DFT results

[LDA] tetragonal CdZn3S4 (space group P4mm): volume of the unit cell = 159.7 Å³, number of formula units Z = 1, volume per atom = 19.96 Å³
[PBEsol] Ta3TiRh2 (space group P4mm): unit cell volume (Z = 1) = 96.23 Å³
[LDA] cubic Na2ScRuO6 (space group Fm-3m): volume of the unit cell (40 atoms) = 464.7 Å³, volume per atom = 11.62 Å³
[r2SCAN+U] rhombohedral ThPuO4 (space group R-3m): cell volume (hexagonal axes) = 250.7 Å³, number of atoms in the cell = 18
[r²SCAN] orthorhombic Ti2V2Si3Ge (space group Pmmm): cell volume V = 111.9 Å³, number of atoms in the cell = 8
[r²SCAN] PdAl2O4 (space group P21/c): cell volume (Z = 2) = 143.9 Å³, volume per atom = 10.28 Å³
[r2SCAN+rVV10] rhombohedral Lu4ScGaAl2O12 (space group R3): unit cell volume (hexagonal axes, 60 atoms) = 683.9 Å³
[r²SCAN] InGaAs2 (space group Pmc21): unit cell volume = 204.0 Å³, number of formula units Z = 2
[LDA] Na2Pb2S3 (space group C2/m): unit-cell volume = 381.8 Å³, number of formula units Z = 2
[PET-MAD-S 1.6 (machine-learned potential)] hexagonal Sc2CS (space group P6_3/mmc): unit cell volume = 122.9 Å³, number of atoms in the cell = 8
[r2SCAN+rVV10] Sn3Ge2Br8 (space group P-3m1): conventional cell volume = 423.8 Å³, number of formula units Z = 1
[r²SCAN] AlZnSn (space group P63mc): volume of the unit cell = 127.9 Å³, number of formula units Z = 2
[PET-OMat-S (machine-learned potential)] monoclinic Hg2Pt2Ga (space group C2/c): unit cell volume (20 atoms) = 396.5 Å³
[CHGNet 0.3.0 (machine-learned potential)] monoclinic OsSbSe (space group P2_1/c): cell volume V (Z = 4) = 245.5 Å³
[MACE-MPA-0 (machine-learned potential)] rhombohedral TaMoB2 (space group R-3m): unit cell volume (hexagonal axes) = 140.0 Å³, number of formula units Z = 3
[PET-OMAD-S (machine-learned potential)] Pb3SeTe2 (space group P4/nmm): unit cell volume = 382.5 Å³, number of formula units Z = 2